First-principles data

| compound | space group | functional | remark | total magnetic moment per formula unit [Bohr magnetons] |
|---|---|---|---|---|
| CsGdF<sub>4</sub> | #62 | PBE+U | - | 7.00 |
| Na<sub>3</sub>CaMnO<sub>5</sub> | #1 | DFT-r2SCAN | - | 0.00 |
| infinite-layer LaNiO<sub>2</sub> | - | DFT-r2SCAN | in its own antiferromagnetic order | 0.00 |
| LiAlSi | F-43m | r²SCAN+rVV10 | - | 0.00 |
| Rb2VSe5 | C2 | DFT-r2SCAN | not the ground state | 1.00 |
| TlCu4Mg8Al3Se16 | P-4m2 | r²SCANh | - | 0.00 |
| UAu2Si2 | I4/mmm | PBEsol+SOC | - | 0.00 |
| NiRh3O8 | P2 | DFT-r2SCAN | - | 3.0 |
| TlRu<sub>2</sub>O<sub>4</sub>(PO<sub>4</sub>) | #5 | DFT-r2SCAN | - | 0.00 |
| B2 uranium monoarsenide | - | DFT-HSE06 | - | 2.89 |
| Ir<sub>2</sub>CoAl | #156 | DFT-r2SCAN | another spin order may be lower | 2.46 |
| Cr<sub>3</sub>Mn<sub>3</sub>Zn<sub>2</sub>C<sub>2</sub> | #115 | r²SCAN+rVV10 | another spin order may be lower | 17.16 |